Calculated properties

Task: estimate the DFT (r2SCAN) result for orthorhombic barium indium gallium oxide Ba₂InGaO₅ (Imma) (300 K).
Answer: frequency at 50% cumulative lattice thermal conductivity for 100 nm grains 89 cm^-1 and frequency at 90% cumulative lattice thermal conductivity for 100 nm grains 448 cm^-1

Task: estimate the DFT (r2SCAN) result for cubic aluminum chromium sulfide AlCr₄S₈ (F-43m) (300 K).
Answer: frequency at 50% cumulative lattice thermal conductivity for 100 nm grains 74 cm^-1 and frequency at 90% cumulative lattice thermal conductivity for 100 nm grains 187 cm^-1

Task: estimate the r2SCAN+U result for cubic Cr₃B₇O₁₃Cl boracite (300 K).
Answer: frequency at 50% cumulative lattice thermal conductivity for 100 nm grains 160 cm^-1 and frequency at 90% cumulative lattice thermal conductivity for 100 nm grains 711 cm^-1

Task: estimate the r2SCAN+rVV10 result for tetragonal strontium indium aluminum telluride SrInAlTe₄ (P4/nbm) (600 K).
Answer: frequency at 50% cumulative lattice thermal conductivity for 100 nm grains 36 cm^-1 and frequency at 90% cumulative lattice thermal conductivity for 100 nm grains 78 cm^-1

Q: What does DFT (r2SCAN) give for LiCu2AsS4 (I-42m) (at 300 K)?
A: The frequency at 50% cumulative lattice thermal conductivity for 100 nm grains is 50 cm^-1 and the frequency at 90% cumulative lattice thermal conductivity for 100 nm grains is 91 cm^-1.

Task: estimate the DFT (r2SCAN) result for rhombohedral ordered CaSe₀.₅S₀.₅ (R-3m) (300 K).
Answer: frequency at 50% cumulative lattice thermal conductivity for 100 nm grains 104 cm^-1 and frequency at 90% cumulative lattice thermal conductivity for 100 nm grains 192 cm^-1

Task: estimate the DFT (r2SCAN) result for Ca2YSbO6 (R-3) (at 300 K).
Answer: frequency at 50% cumulative lattice thermal conductivity for 100 nm grains 94 cm^-1 and frequency at 90% cumulative lattice thermal conductivity for 100 nm grains 278 cm^-1

Q: What does DFT (r2SCAN) give for trigonal indium gallium tungsten oxide InGaWO₆ (P-31c) (300 K)?
A: The frequency at 50% cumulative lattice thermal conductivity for 100 nm grains is 75 cm^-1 and the frequency at 90% cumulative lattice thermal conductivity for 100 nm grains is 230 cm^-1.